Computed values

Ta<sub>5</sub>W<sub>4</sub>Fe (P4/mmm) / r2SCAN meta-GGA / plasma energy: 5.65 eV / rms band velocity at the Fermi level: 5.93 ×10⁵ m/s / product of electrical resistivity ρ and carrier mean free path λ: 10.2 ×10⁻¹⁶ Ω m² / minimum unscreened plasma frequency: 4.04 eV / maximum plasma energy ħω_p: 6.30 eV / electrical resistivity times electron mean free path (ρ·λ) for transport along the best axis: 8.17 ×10⁻¹⁶ Ω m²
Sr<sub>2</sub>Mg<sub>3</sub>Ag<sub>2</sub> (C2/m) / r2SCAN meta-GGA / plasma energy: 4.49 eV / rms band velocity at the Fermi level: 6.76 ×10⁵ m/s / product of electrical resistivity ρ and carrier mean free path λ: 17.8 ×10⁻¹⁶ Ω m² / minimum unscreened plasma frequency: 3.77 eV / maximum plasma energy ħω_p: 5.28 eV / electrical resistivity times electron mean free path (ρ·λ) for transport along the best axis: 13.8 ×10⁻¹⁶ Ω m²
Ca<sub>2</sub>Rh<sub>3</sub>P<sub>2</sub> (C2/m) / r2SCAN meta-GGA / plasma energy: 3.42 eV / rms band velocity at the Fermi level: 3.74 ×10⁵ m/s / product of electrical resistivity ρ and carrier mean free path λ: 18.2 ×10⁻¹⁶ Ω m² / minimum unscreened plasma frequency: 1.82 eV / maximum plasma energy ħω_p: 4.39 eV / electrical resistivity times electron mean free path (ρ·λ) for transport along the best axis: 10.9 ×10⁻¹⁶ Ω m²
Sc<sub>4</sub>Ag<sub>2</sub>ZnGa (R-3m) / r2SCAN meta-GGA / plasma energy: 3.94 eV / rms band velocity at the Fermi level: 4.18 ×10⁵ m/s / product of electrical resistivity ρ and carrier mean free path λ: 14.1 ×10⁻¹⁶ Ω m² / minimum unscreened plasma frequency: 3.93 eV / maximum plasma energy ħω_p: 3.96 eV / electrical resistivity times electron mean free path (ρ·λ) for transport along the best axis: 13.9 ×10⁻¹⁶ Ω m²
BaRh3Ge6 (Cmcm) / r2SCAN meta-GGA / plasma energy: 3.18 eV / rms band velocity at the Fermi level: 4.56 ×10⁵ m/s / product of electrical resistivity ρ and carrier mean free path λ: 24.8 ×10⁻¹⁶ Ω m² / minimum unscreened plasma frequency: 1.52 eV / maximum plasma energy ħω_p: 4.58 eV / electrical resistivity times electron mean free path (ρ·λ) for transport along the best axis: 12.9 ×10⁻¹⁶ Ω m²
VFeCoIr (Pmmm) / r2SCAN meta-GGA / plasma energy: 4.83 eV / rms band velocity at the Fermi level: 3.89 ×10⁵ m/s / product of electrical resistivity ρ and carrier mean free path λ: 9.10 ×10⁻¹⁶ Ω m² / minimum unscreened plasma frequency: 4.30 eV / maximum plasma energy ħω_p: 5.32 eV / electrical resistivity times electron mean free path (ρ·λ) for transport along the best axis: 7.35 ×10⁻¹⁶ Ω m²
Ca2YAg3 (P4/mmm) / r2SCAN meta-GGA / plasma energy: 4.88 eV / rms band velocity at the Fermi level: 5.57 ×10⁵ m/s / product of electrical resistivity ρ and carrier mean free path λ: 12.5 ×10⁻¹⁶ Ω m² / minimum unscreened plasma frequency: 3.98 eV / maximum plasma energy ħω_p: 5.28 eV / electrical resistivity times electron mean free path (ρ·λ) for transport along the best axis: 11.4 ×10⁻¹⁶ Ω m²
Ba<sub>3</sub>Au<sub>4</sub>Sb<sub>4</sub> (C2/m) / r2SCAN+rVV10 / plasma energy: 2.03 eV / rms band velocity at the Fermi level: 5.03 ×10⁵ m/s / product of electrical resistivity ρ and carrier mean free path λ: 67.1 ×10⁻¹⁶ Ω m² / minimum unscreened plasma frequency: 1.56 eV / maximum plasma energy ħω_p: 2.43 eV / electrical resistivity times electron mean free path (ρ·λ) for transport along the best axis: 46.6 ×10⁻¹⁶ Ω m²
VIrSi (P-6m2) / r2SCAN meta-GGA / plasma energy: 4.20 eV / rms band velocity at the Fermi level: 3.79 ×10⁵ m/s / product of electrical resistivity ρ and carrier mean free path λ: 11.9 ×10⁻¹⁶ Ω m² / minimum unscreened plasma frequency: 3.22 eV / maximum plasma energy ħω_p: 4.61 eV / electrical resistivity times electron mean free path (ρ·λ) for transport along the best axis: 10.4 ×10⁻¹⁶ Ω m²
Ba<sub>5</sub>Rh<sub>2</sub>Au<sub>2</sub> (Cmce) / r2SCAN meta-GGA / plasma energy: 1.58 eV / rms band velocity at the Fermi level: 2.08 ×10⁵ m/s / product of electrical resistivity ρ and carrier mean free path λ: 44.4 ×10⁻¹⁶ Ω m² / minimum unscreened plasma frequency: 1.44 eV / maximum plasma energy ħω_p: 1.72 eV / electrical resistivity times electron mean free path (ρ·λ) for transport along the best axis: 38.7 ×10⁻¹⁶ Ω m²
IrZn<sub>2</sub>Si (P6<sub>3</sub>/mmc) / r2SCAN meta-GGA / plasma energy: 5.78 eV / rms band velocity at the Fermi level: 10.8 ×10⁵ m/s / product of electrical resistivity ρ and carrier mean free path λ: 16.6 ×10⁻¹⁶ Ω m² / minimum unscreened plasma frequency: 2.73 eV / maximum plasma energy ħω_p: 6.81 eV / electrical resistivity times electron mean free path (ρ·λ) for transport along the best axis: 12.1 ×10⁻¹⁶ Ω m²
SrPt<sub>2</sub>Bi<sub>4</sub> (P4<sub>2</sub>/mnm) / r2SCAN+rVV10 / plasma energy: 3.32 eV / rms band velocity at the Fermi level: 4.95 ×10⁵ m/s / product of electrical resistivity ρ and carrier mean free path λ: 23.9 ×10⁻¹⁶ Ω m² / minimum unscreened plasma frequency: 2.96 eV / maximum plasma energy ħω_p: 3.95 eV / electrical resistivity times electron mean free path (ρ·λ) for transport along the best axis: 17.9 ×10⁻¹⁶ Ω m²
CaAgO<sub>2</sub> (Pmma) / r2SCAN meta-GGA / plasma energy: 3.66 eV / rms band velocity at the Fermi level: 5.58 ×10⁵ m/s / product of electrical resistivity ρ and carrier mean free path λ: 21.0 ×10⁻¹⁶ Ω m² / minimum unscreened plasma frequency: 1.29 eV / maximum plasma energy ħω_p: 5.98 eV / electrical resistivity times electron mean free path (ρ·λ) for transport along the best axis: 8.14 ×10⁻¹⁶ Ω m²
Ca<sub>3</sub>La<sub>3</sub>Au<sub>4</sub> (Amm2) / r2SCAN meta-GGA / plasma energy: 2.17 eV / rms band velocity at the Fermi level: 2.34 ×10⁵ m/s / product of electrical resistivity ρ and carrier mean free path λ: 27.2 ×10⁻¹⁶ Ω m² / minimum unscreened plasma frequency: 1.92 eV / maximum plasma energy ħω_p: 2.44 eV / electrical resistivity times electron mean free path (ρ·λ) for transport along the best axis: 23.6 ×10⁻¹⁶ Ω m²
Y<sub>3</sub>Rh<sub>4</sub>Si<sub>4</sub> (Immm) / r2SCAN meta-GGA / plasma energy: 3.27 eV / rms band velocity at the Fermi level: 3.97 ×10⁵ m/s / product of electrical resistivity ρ and carrier mean free path λ: 19.2 ×10⁻¹⁶ Ω m² / minimum unscreened plasma frequency: 2.30 eV / maximum plasma energy ħω_p: 3.77 eV / electrical resistivity times electron mean free path (ρ·λ) for transport along the best axis: 13.8 ×10⁻¹⁶ Ω m²
Mn6Co5Rh (Immm) / r2SCAN meta-GGA / plasma energy: 4.45 eV / rms band velocity at the Fermi level: 3.47 ×10⁵ m/s / product of electrical resistivity ρ and carrier mean free path λ: 9.57 ×10⁻¹⁶ Ω m² / minimum unscreened plasma frequency: 4.34 eV / maximum plasma energy ħω_p: 4.54 eV / electrical resistivity times electron mean free path (ρ·λ) for transport along the best axis: 9.31 ×10⁻¹⁶ Ω m²
BaPt<sub>2</sub>Sb<sub>2</sub> (C2/m) / r2SCAN+rVV10 / plasma energy: 3.78 eV / rms band velocity at the Fermi level: 5.27 ×10⁵ m/s / product of electrical resistivity ρ and carrier mean free path λ: 19.4 ×10⁻¹⁶ Ω m² / minimum unscreened plasma frequency: 3.05 eV / maximum plasma energy ħω_p: 4.32 eV / electrical resistivity times electron mean free path (ρ·λ) for transport along the best axis: 16.6 ×10⁻¹⁶ Ω m²
Y<sub>7</sub>Pd<sub>2</sub>S<sub>2</sub> (Imm2) / r2SCAN meta-GGA / plasma energy: 1.91 eV / rms band velocity at the Fermi level: 2.17 ×10⁵ m/s / product of electrical resistivity ρ and carrier mean free path λ: 31.4 ×10⁻¹⁶ Ω m² / minimum unscreened plasma frequency: 1.04 eV / maximum plasma energy ħω_p: 2.81 eV / electrical resistivity times electron mean free path (ρ·λ) for transport along the best axis: 15.6 ×10⁻¹⁶ Ω m²
ScCu<sub>6</sub>Zn<sub>6</sub> (Immm) / r2SCAN meta-GGA / plasma energy: 4.80 eV / rms band velocity at the Fermi level: 5.13 ×10⁵ m/s / product of electrical resistivity ρ and carrier mean free path λ: 12.2 ×10⁻¹⁶ Ω m² / minimum unscreened plasma frequency: 4.49 eV / maximum plasma energy ħω_p: 4.98 eV / electrical resistivity times electron mean free path (ρ·λ) for transport along the best axis: 11.6 ×10⁻¹⁶ Ω m²
ScSe (Cmcm) / r2SCAN+rVV10 / plasma energy: 3.17 eV / rms band velocity at the Fermi level: 4.49 ×10⁵ m/s / product of electrical resistivity ρ and carrier mean free path λ: 23.5 ×10⁻¹⁶ Ω m² / minimum unscreened plasma frequency: 1.62 eV / maximum plasma energy ħω_p: 3.80 eV / electrical resistivity times electron mean free path (ρ·λ) for transport along the best axis: 16.8 ×10⁻¹⁶ Ω m²
VFe<sub>4</sub>Ga (C2/m) / r2SCAN meta-GGA / plasma energy: 3.68 eV / rms band velocity at the Fermi level: 3.29 ×10⁵ m/s / product of electrical resistivity ρ and carrier mean free path λ: 14.0 ×10⁻¹⁶ Ω m² / minimum unscreened plasma frequency: 3.28 eV / maximum plasma energy ħω_p: 4.05 eV / electrical resistivity times electron mean free path (ρ·λ) for transport along the best axis: 12.4 ×10⁻¹⁶ Ω m²
Ba<sub>2</sub>Zn<sub>3</sub>InGe<sub>4</sub> (P-4m2) / r2SCAN meta-GGA / plasma energy: 4.58 eV / rms band velocity at the Fermi level: 9.36 ×10⁵ m/s / product of electrical resistivity ρ and carrier mean free path λ: 25.8 ×10⁻¹⁶ Ω m² / minimum unscreened plasma frequency: 0.89 eV / maximum plasma energy ħω_p: 5.57 eV / electrical resistivity times electron mean free path (ρ·λ) for transport along the best axis: 17.7 ×10⁻¹⁶ Ω m²
Nb<sub>6</sub>VMo (I4/mmm) / r2SCAN meta-GGA / plasma energy: 6.39 eV / rms band velocity at the Fermi level: 4.96 ×10⁵ m/s / product of electrical resistivity ρ and carrier mean free path λ: 6.57 ×10⁻¹⁶ Ω m² / minimum unscreened plasma frequency: 5.65 eV / maximum plasma energy ħω_p: 6.73 eV / electrical resistivity times electron mean free path (ρ·λ) for transport along the best axis: 5.90 ×10⁻¹⁶ Ω m²
HfPtAu (I4mm) / r2SCAN meta-GGA / plasma energy: 4.70 eV / rms band velocity at the Fermi level: 6.97 ×10⁵ m/s / product of electrical resistivity ρ and carrier mean free path λ: 16.0 ×10⁻¹⁶ Ω m² / minimum unscreened plasma frequency: 4.17 eV / maximum plasma energy ħω_p: 4.94 eV / electrical resistivity times electron mean free path (ρ·λ) for transport along the best axis: 15.0 ×10⁻¹⁶ Ω m²
CaMgPt2Ga (I-4m2) / r2SCAN meta-GGA / plasma energy: 5.51 eV / rms band velocity at the Fermi level: 7.98 ×10⁵ m/s / product of electrical resistivity ρ and carrier mean free path λ: 13.5 ×10⁻¹⁶ Ω m² / minimum unscreened plasma frequency: 5.23 eV / maximum plasma energy ħω_p: 6.03 eV / electrical resistivity times electron mean free path (ρ·λ) for transport along the best axis: 12.1 ×10⁻¹⁶ Ω m²
Sr<sub>2</sub>Pd<sub>3</sub>Sb (R-3m) / r2SCAN meta-GGA / plasma energy: 4.15 eV / rms band velocity at the Fermi level: 6.19 ×10⁵ m/s / product of electrical resistivity ρ and carrier mean free path λ: 19.2 ×10⁻¹⁶ Ω m² / minimum unscreened plasma frequency: 3.48 eV / maximum plasma energy ħω_p: 5.23 eV / electrical resistivity times electron mean free path (ρ·λ) for transport along the best axis: 13.6 ×10⁻¹⁶ Ω m²
CaAc<sub>2</sub>InN (P4/mmm) / r2SCAN+rVV10 / plasma energy: 1.41 eV / rms band velocity at the Fermi level: 3.70 ×10⁵ m/s / product of electrical resistivity ρ and carrier mean free path λ: 99.4 ×10⁻¹⁶ Ω m² / minimum unscreened plasma frequency: 1.38 eV / maximum plasma energy ħω_p: 1.46 eV / electrical resistivity times electron mean free path (ρ·λ) for transport along the best axis: 94.7 ×10⁻¹⁶ Ω m²
La<sub>2</sub>GaSb (Cmcm) / r2SCAN+rVV10 / plasma energy: 1.99 eV / rms band velocity at the Fermi level: 3.27 ×10⁵ m/s / product of electrical resistivity ρ and carrier mean free path λ: 42.9 ×10⁻¹⁶ Ω m² / minimum unscreened plasma frequency: 0.74 eV / maximum plasma energy ħω_p: 2.45 eV / electrical resistivity times electron mean free path (ρ·λ) for transport along the best axis: 29.0 ×10⁻¹⁶ Ω m²
MgCoZn (Imma) / r2SCAN meta-GGA / plasma energy: 2.10 eV / rms band velocity at the Fermi level: 2.69 ×10⁵ m/s / product of electrical resistivity ρ and carrier mean free path λ: 34.0 ×10⁻¹⁶ Ω m² / minimum unscreened plasma frequency: 1.98 eV / maximum plasma energy ħω_p: 2.27 eV / electrical resistivity times electron mean free path (ρ·λ) for transport along the best axis: 30.0 ×10⁻¹⁶ Ω m²
PdPtAgAu (R3m) / r2SCAN meta-GGA / plasma energy: 5.86 eV / rms band velocity at the Fermi level: 5.93 ×10⁵ m/s / product of electrical resistivity ρ and carrier mean free path λ: 9.19 ×10⁻¹⁶ Ω m² / minimum unscreened plasma frequency: 4.69 eV / maximum plasma energy ħω_p: 6.37 eV / electrical resistivity times electron mean free path (ρ·λ) for transport along the best axis: 7.29 ×10⁻¹⁶ Ω m²
Y<sub>2</sub>ZnIn (Fm-3m) / r2SCAN meta-GGA / plasma energy: 3.35 eV / rms band velocity at the Fermi level: 3.93 ×10⁵ m/s / product of electrical resistivity ρ and carrier mean free path λ: 18.7 ×10⁻¹⁶ Ω m²
VFeAl (I4mm) / r2SCAN meta-GGA / plasma energy: 4.13 eV / rms band velocity at the Fermi level: 3.41 ×10⁵ m/s / product of electrical resistivity ρ and carrier mean free path λ: 10.6 ×10⁻¹⁶ Ω m² / minimum unscreened plasma frequency: 3.96 eV / maximum plasma energy ħω_p: 4.22 eV / electrical resistivity times electron mean free path (ρ·λ) for transport along the best axis: 9.85 ×10⁻¹⁶ Ω m²